We ran r2SCAN+D3(BJ)+SOC on indium(III) phosphide (InP) [R-3m, #166] and found that its conventional cell volume (hexagonal axes, 12 atoms) is 306.3 Å³ and its volume per atom is 25.52 Å³.
We ran r²SCAN on RaBiO2I [Cmcm] and found that its conventional cell volume (20 atoms) is 540.7 Å³.
We ran r²SCAN on Cs2MgPdBr6 [Fm-3m, #225] and found that its conventional cell volume is 1244 Å³, its number of formula units Z is 4 and its volume per atom is 31.09 Å³.
When K7RbPd4S4Se4 [P1, #1] is calculated with MACE-MPA-0+D3(BJ) (machine-learned potential), the conventional cell volume (20 atoms) is 502.2 Å³.
We ran r²SCAN on Zr2Ti2Co2Al5 [P2/m, #10] and found that its conventional cell volume is 181.6 Å³ and its number of formula units Z is 1.
We ran MACE-MPA-0 (machine-learned potential) on tetragonal perovskite barium titanium oxide and found that its conventional cell volume (5 atoms) is 67.17 Å³.
When LaAu3Cu2 [P6/mmm, #191] is calculated with GGA-PBEsol, the conventional cell volume is 109.9 Å³, the number of formula units Z is 1 and the volume per atom is 18.32 Å³.
We ran PET-MAD-S 1.6 (machine-learned potential) on Al3B4N6As [R3m] and found that its conventional cell volume (hexagonal axes) is 375.1 Å³ and its number of atoms in the cell is 42.
We ran r2SCAN+rVV10 on wurtzite-stannite Li2CdGeS4 and found that its conventional cell volume (16 atoms) is 335.8 Å³.
When ZrTi6Ta [P-6m2, #187] is calculated with r²SCAN, the conventional cell volume (Z = 1) is 145.0 Å³ and the volume per atom is 18.13 Å³.
We ran r2SCAN+rVV10 on C16H14F3N3O3 [P-1, #2] and found that its conventional cell volume is 663.8 Å³ and its number of formula units Z is 2.
We ran GGA-PBE on WRuN [P4/nmm, #129] and found that its conventional cell volume (6 atoms) is 70.17 Å³.